DFT results

compound  symmetry  method  remark  result
Pu11Ru4Sn9  Cmmm  DFT (r2SCAN)  -  unit cell volume (Z = 2) 1170 Å³; volume per atom 24.38 Å³
Cu3O4  P-1  r2SCAN+rVV10  -  unit cell volume 75.95 Å³; number of atoms in the cell 7
orthorhombic RhCdIn  Imma  HSE03  -  unit cell volume 251.8 Å³; number of atoms in the cell 12
tetragonal ordered Ba0.5Sr0.5Bi3  P4/mmm  PET-OMAD-S (machine-learned potential)  -  unit cell volume 253.2 Å³; number of atoms in the cell 8
MgZn3Cd2S2Se4  Cm  DFT (r2SCAN)  -  unit cell volume (24 atoms) 578.6 Å³
hexagonal MnCuGa  P63/mmc  r2SCAN+rVV10  -  unit cell volume (6 atoms) 81.36 Å³
monoclinic Hf3Te4  C2/m  r2SCAN+rVV10  -  unit cell volume (Z = 2) 367.5 Å³; volume per atom 26.25 Å³
Heusler-type trimanganese silicide  -  DFT-PBEsol  doubtful  unit cell volume 172.2 Å³; number of formula units Z 4
tetragonal ordered FeIr2Ga0.5Al0.5  P4/mmm  DFT (r2SCAN)  -  unit cell volume (8 atoms) 108.9 Å³; volume per atom 13.61 Å³
orthorhombic LuTiNO2  I212121  r2SCAN+D3(BJ)  -  unit cell volume (Z = 4) 222.6 Å³
hexagonal AuCu5  P-62m  PET-MAD-S 1.6 (machine-learned potential)  -  unit cell volume (6 atoms) 75.64 Å³; volume per atom 12.61 Å³
hexagonal Li2Pd  P6/mmm  DFT (r2SCAN)  -  unit cell volume 41.70 Å³; number of formula units Z 1
orthorhombic Hf3GeSi5  Cmcm  DFT-PBEsol  -  unit cell volume 580.3 Å³; number of atoms in the cell 36
trigonal Ti3PtS6Se2  P3m1  r2SCAN+D3(BJ)  -  unit cell volume 242.7 Å³; number of formula units Z 1
rhombohedral In4Al3P4Bi3  R3m  DFT-PBEsol  -  unit cell volume (hexagonal axes, Z = 3) 1174 Å³
wolframite-type magnesium tungstate  -  DFT-PBEsol  -  unit cell volume (Z = 2) 131.4 Å³
cubic V6AlSn  Pm-3  DFT-PBEsol  -  unit cell volume 112.6 Å³; number of atoms in the cell 8
InCuTiCl6  P312  SevenNet-l3i5 (machine-learned potential)  -  unit cell volume 246.0 Å³; number of atoms in the cell 9; volume per atom 27.33 Å³
rhombohedral YAlO3 (yttrium orthoaluminate)  R32  PET-OMAD-S (machine-learned potential)  -  unit cell volume (hexagonal axes) 339.8 Å³; number of atoms in the cell 30
Li8Cr2O9  P-1  DFT (r2SCAN)  -  unit cell volume (19 atoms) 183.7 Å³
orthorhombic Zr2BP  Cmcm  PET-OMat-S (machine-learned potential)  -  unit cell volume (16 atoms) 261.9 Å³; volume per atom 16.37 Å³
trigonal NiMnS2  P-3m1  hybrid DFT (HSE06)  -  unit cell volume 63.88 Å³; number of formula units Z 1
double perovskite tricalcium tungstate  -  DFT-PBEsol  -  unit cell volume 255.1 Å³; number of formula units Z 2
ZnGaAlSeTe3  P1  optB88-vdW  -  unit cell volume 209.0 Å³; number of formula units Z 1; volume per atom 29.85 Å³